Computed values

Calculations on zinc-blende AlN with HSE06 yield a calculated VBM–CBM gap of 4.57 eV. Experimentally, it has a band gap of 5.34 eV (zincblende).
Calculations on BaNiP (space group P6_3/mmc, #194) with r2SCAN yield a calculated VBM–CBM gap of 0.00 eV.